Calculated properties

We ran DFT-HSE06 on the (100) Ag2Pd5Sc surface [I4/mmm] (film 4.0 angstroms in thickness) and found that its density of states within about 0.2 eV of the Fermi level is 0.248 states/eV per atom.

When As4CdSr4Zn [Cm] is calculated with DFT-PBEsol, the mean distance from the Sr site to its first shell of neighbours is 3.174 Å.